First-principles data

Q: What does r²SCAN+rVV10 give for the CaO(100)/orthorhombic BaTiO₃(010) interface?
A: The W_sep is 0.67 J m-2, the shortest interatomic distance across the interface is 2.28 Å and the interfacial dipole is -0.54 eV.